DFT results

DFT-r2SCAN gives MnAgAu4 [P4/mmm] a logarithmic derivative of the magnetic moment with respect to volume of 0.26 and a bulk modulus of 128 GPa.
DFT-r2SCAN gives CrFe11Si4 [R-3m] a logarithmic derivative of the magnetic moment with respect to volume of 1.39 and a bulk modulus of 184 GPa.
DFT-r2SCAN gives Y7Rh3 [P63mc] a logarithmic derivative of the magnetic moment with respect to volume of 2.41 and a bulk modulus of 60.9 GPa.
DFT-r2SCAN gives MgCoSn [P4/nmm] a logarithmic derivative of the magnetic moment with respect to volume of 2.08 and a bulk modulus of 66.4 GPa.
DFT-r2SCAN gives AgBi2IrO8 [Cmmm] a logarithmic derivative of the magnetic moment with respect to volume of 1.78 and a bulk modulus of 131 GPa.
DFT-r2SCAN gives V3Mn4Si [R-3m] a logarithmic derivative of the magnetic moment with respect to volume of 1.38 and a bulk modulus of 115 GPa.
r2SCAN+U gives Ni2GaO4 [Fd-3m] a logarithmic derivative of the magnetic moment with respect to volume of 0.58 and a bulk modulus of 203 GPa.
DFT-r2SCAN predicts that V4MnSi3 [I4/mcm] has a logarithmic derivative of the magnetic moment with respect to volume of 2.54 and a bulk modulus of 187 GPa.
DFT-r2SCAN predicts that Y2FeIr4Ge3 [P-4m2] has a logarithmic derivative of the magnetic moment with respect to volume of 0.76 and a bulk modulus of 174 GPa.
r2SCAN+U gives CoSc2IrO8 [Cmmm] a logarithmic derivative of the magnetic moment with respect to volume of 0.55 and a bulk modulus of 174 GPa.
DFT-r2SCAN predicts that TmMnGe [Pnma] (remark: 4f moments left out) has a logarithmic derivative of the magnetic moment with respect to volume of 0.57 and a bulk modulus of 86.7 GPa.
DFT-r2SCAN predicts that Ta2MnB2 [P4/mbm] has a logarithmic derivative of the magnetic moment with respect to volume of 8.08 and a bulk modulus of 255 GPa.
DFT-r2SCAN predicts that Ca12Zn5In [Immm] has a logarithmic derivative of the magnetic moment with respect to volume of -0.61 and a bulk modulus of 25.9 GPa.
DFT-r2SCAN gives Fe5Al3 [Cmmm] a logarithmic derivative of the magnetic moment with respect to volume of 0.84 and a bulk modulus of 121 GPa.
DFT-r2SCAN gives TiCo4Si2 [P42/mnm] a logarithmic derivative of the magnetic moment with respect to volume of 1.55 and a bulk modulus of 185 GPa.
DFT-r2SCAN predicts that Nd2Co3Ge5 [Ibam] (remark: 4f moments left out) has a logarithmic derivative of the magnetic moment with respect to volume of 2.21 and a bulk modulus of 116 GPa.